First-principles data

HSE run on Sc-Fe-Ru compound Sc4Fe3Ru [Im-3m] (remark: doubtful: the cell isn't fully relaxed) finished: cell volume (16 atoms) = 275.6 Å³, volume per atom = 17.23 Å³
GGA-PBEsol run on La-Ag-Au compound LaAg2Au2 [Immm] finished: cell volume (Z = 2) = 209.1 Å³
GGA-PBEsol run on Fe-Co compound Fe2Co [Fmmm] finished: cell volume = 131.5 Å³, number of atoms in the cell = 12, volume per atom = 10.96 Å³
r²SCAN run on Mg-Ir-Cu-Be compound MgIrCuBe [F-43m] finished: cell volume (Z = 4) = 199.8 Å³